Calculated properties

crystal & functional & remark & result \\
\hline
CaSnO$_{3}$/SrHfO$_{3}$ interface grown on KTaO$_{3}$(001) & a dielectric-dependent hybrid + spin-orbit coupling & - & hole barrier from the first layer into the second -0.307 eV; calculated first layer's gap 4.827 eV; calculated second layer's gap 6.313 eV \\
CaHf$_{0.75}$Sn$_{0.25}$O$_{3}$/Sr$_{0.5}$Ca$_{0.5}$Zr$_{0.75}$Ti$_{0.25}$O$_{3}$ interface grown on NdScO$_{3}$(001) & a dielectric-dependent hybrid + spin-orbit coupling & - & hole barrier from the first layer into the second -0.179 eV; calculated first layer's gap 6.530 eV; calculated second layer's gap 4.868 eV \\
PbZr$_{0.25}$Sn$_{0.75}$O$_{3}$/LaInO$_{3}$ interface grown on LaInO$_{3}$(001) & a dielectric-dependent hybrid + spin-orbit coupling & - & hole barrier from the first layer into the second 0.454 eV; calculated first layer's gap 3.410 eV; calculated second layer's gap 4.780 eV \\
AlAs$_{0.375}$P$_{0.1875}$Sb$_{0.4375}$/AlAsP (P fraction 0.5) interface grown on AlAs(001) & HSE06 + spin-orbit coupling & - & hole barrier from the first layer into the second 0.878 eV; calculated first layer's gap 1.188 eV; calculated second layer's gap 1.898 eV \\
In0.4375Al0.5Ga0.0625As0.1875P0.0625Sb0.75/In0.25Al0.25Ga0.5P0.25Sb0.75 on GaSb(110) & HSE06 + spin-orbit coupling & - & hole barrier from the first layer into the second -0.027 eV; calculated second layer's gap 0.705 eV \\
CaZr$_{0.5}$Sn$_{0.5}$O$_{3}$/K$_{0.5}$Ag$_{0.5}$Ta$_{0.5}$Sb$_{0.5}$O$_{3}$ interface grown on K$_{0.5}$Ag$_{0.5}$Ta$_{0.5}$Sb$_{0.5}$O$_{3}$(001) & a dielectric-dependent hybrid + spin-orbit coupling & - & hole barrier from the first layer into the second -0.511 eV; calculated first layer's gap 6.770 eV; calculated second layer's gap 4.777 eV \\
MgZnO (Mg fraction 0.3125)/ZnO interface grown on ZnO(0001) & HSE06 + spin-orbit coupling & this method failed a lab check: barrier for holes & hole barrier from the first layer into the second -0.242 eV \\
β-Al1.5In0.5O3/β-Al1.25In0.5Ga0.25O3 on β-Ga2O3(001) & a dielectric-dependent hybrid + spin-orbit coupling & this method failed a lab check: barrier for holes & hole barrier from the first layer into the second -0.155 eV \\